- PuRhBaS$_{3}$ [Cmcm, orthorhombic]: r²SCAN calculated energy band gap 0.00 eV
- PdZn$_{2}$O$_{3}$ [P4$_{2}$/mmc, tetragonal]: HSE calculated energy band gap 1.30 eV
- GaNiSrGe$_{2}$ [I$\bar{4}$m2, tetragonal]: r²SCAN calculated energy band gap 0.00 eV
- ScPd6Pt [P4/mmm]: r²SCAN calculated energy band gap 0.00 eV